DFT results

[PBEsol] barium strontium titanium oxide (BaSrTi2O6) in Pm: cell volume V = 123.2 Å³, number of atoms in the cell = 10, volume per atom = 12.32 Å³
[SG4] Ca2CuZn3 in R-3m: unit-cell volume (hexagonal axes, 18 atoms) = 336.1 Å³
[r2SCAN+rVV10] anti-Ruddlesden–Popper Ca4As2O: unit-cell volume (Z = 2) = 313.1 Å³
[PET-OMAD-S (machine-learned potential)] hafnium tin selenide (HfSnSe4) in Cmmm: volume of the conventional unit cell (Z = 2) = 314.4 Å³
[MACE-MPA-0 (machine-learned potential)] hafnium zirconium titanium oxide (Hf2ZrTiO8) in P-4m2: cell volume V = 133.7 Å³, number of formula units Z = 1
[r2SCAN+U+rVV10] La10Cu7O22 in Cmmm: conventional cell volume = 1034 Å³, number of atoms in the cell = 78
[PET-MAD-S 1.6+D3(BJ) (machine-learned potential)] yttrium scandium gallium nitride (Y2Sc3Ga2N7) in Imm2: volume of the unit cell = 327.6 Å³, number of atoms in the cell = 28
[PET-MAD-S 1.6 (machine-learned potential)] Cd2Sn2As2BiSb in C2: unit cell volume (16 atoms) = 514.0 Å³
[PBEsol] Eu2SnTiO6 in P4/mmm: volume of the conventional unit cell (Z = 1) = 125.4 Å³
[r²SCAN] sodium cadmium sulfide (Na2CdS2) in P-3m1: unit cell volume = 106.2 Å³, number of atoms in the cell = 5, volume per atom = 21.24 Å³
[PBE] Heusler SmAu2In: conventional cell volume = 355.8 Å³, number of atoms in the cell = 16, volume per atom = 22.24 Å³
[PET-OMAD-S (machine-learned potential)] LiNbS3 in R3c: unit cell volume (hexagonal axes, Z = 6) = 563.8 Å³
[PET-OMAD-S (machine-learned potential)] In7N5As2 in R3m: cell volume V (hexagonal axes, Z = 3) = 777.4 Å³
[r²SCAN] Ac2Ru2Al intermetallic in Cmce: unit cell volume = 474.4 Å³, number of formula units Z = 4
[revPBE] barium titanium tin oxide (Ba2TiSnO6) in Fm-3m: cell volume V = 567.8 Å³, number of formula units Z = 4, volume per atom = 14.20 Å³
[r2SCAN+rVV10] thallium vanadium sulfide (TlVS3) in P6_3mc: cell volume V = 219.9 Å³, number of atoms in the cell = 10
[r²SCAN] barium osmium carbide (Ba2OsC2) in Cmcm: volume of the conventional unit cell = 476.0 Å³, number of atoms in the cell = 20
[r2SCAN+D3(BJ)-ATM] Ga2ZnGeO6 in R3: unit cell volume (hexagonal axes, Z = 3) = 290.1 Å³
[PET-MAD-S 1.6 (machine-learned potential)] HfPd2Mg intermetallic in P6_3/mmc: volume of the unit cell = 140.0 Å³, number of atoms in the cell = 8, volume per atom = 17.50 Å³
[MACE-MPA-0 (machine-learned potential)] platinum palladium silicide (PtPdSi) in I-4m2 (remark: doubtful): conventional cell volume = 93.80 Å³, number of atoms in the cell = 6
[r2SCAN+U] rubidium potassium cobalt fluoride (Rb2KCoF6) in Immm: unit cell volume (20 atoms) = 343.2 Å³, volume per atom = 17.16 Å³
[r²SCAN] manganese indium aluminum sulfide (MnInAlS4) in I-4: unit cell volume = 324.8 Å³, number of formula units Z = 2
[r2SCAN+U] CuMn5(PO4)4 in P21: cell volume V (Z = 2) = 623.0 Å³
[PBEsol] scandium zirconium titanium antimonide (ScZrTi2Sb2) in I4mm: unit cell volume = 240.9 Å³, number of formula units Z = 2, volume per atom = 20.08 Å³